Computed values

formula  symmetry  method  result
Mg2Zn2S3Te  R3m  DFT (LDA)  conventional cell volume (hexagonal axes) 537.1 Å³; number of formula units Z 3; volume per atom 22.38 Å³
SnBiAsS  R3m  rev-vdW-DF2  conventional cell volume (hexagonal axes) 317.6 Å³; number of atoms in the cell 12
β-P4S5  -  PET-OMAD-S+D3(BJ) (machine-learned potential)  conventional cell volume 353.5 Å³; number of formula units Z 2
Ta3W2Mo3  Immm  EAM (force field)  conventional cell volume (Z = 2) 264.1 Å³
Sc3Ti2NbN6  C2/m  DFT-r2SCAN  conventional cell volume 252.2 Å³; number of atoms in the cell 24
C22H12S4  P-1  r2SCAN+D3(BJ)  conventional cell volume 817.0 Å³; number of atoms in the cell 76
CdPtO3  Cmcm  DFT-r2SCAN  conventional cell volume (20 atoms) 227.0 Å³
K2ScBO4  I-4  DFT-r2SCAN  conventional cell volume 224.2 Å³; number of formula units Z 2; volume per atom 14.01 Å³
BaSrZnGe  Amm2  PET-OMat-S (machine-learned potential)  conventional cell volume 266.8 Å³; number of formula units Z 2
Zr2PtNiSi2  R3m  DFT-PBEsol  conventional cell volume (hexagonal axes) 311.5 Å³; number of atoms in the cell 18
rock-salt YS  -  DFT-r2SCAN  conventional cell volume 168.7 Å³; number of formula units Z 4; volume per atom 21.09 Å³
Tl3In2P3S3  Pmm2  PET-OMat-S (machine-learned potential)  conventional cell volume (11 atoms) 319.6 Å³